crystal  space group  theory  result
tetragonal Li4 O5 Tc1  I4/m  hybrid DFT (HSE06)  unit-cell volume (20 atoms) 171.4 Å³; volume per atom 8.570 Å³
Rh5Cu3  Cmmm  hybrid DFT (HSE06)  unit-cell volume (Z = 2) 209.3 Å³
trigonal Bi2 Ga2 In1 Sb1  P3m1  r²SCAN+D3(BJ)  unit-cell volume (6 atoms) 196.1 Å³
hcp Hf  P6_3/mmc  DFT (PBEsol)  unit-cell volume 43.08 Å³; number of atoms in the cell 2